At the r2SCAN+rVV10 level, La<sub>3</sub>Pt<sub>4</sub>In<sub>7</sub> in C2/m shows a total spin moment of 0.00 μB/formula unit.
At the r2SCAN+U level, Sr<sub>3</sub>Cu<sub>26</sub>O<sub>16</sub> in R32 shows a total spin moment of 0.00 μB/formula unit.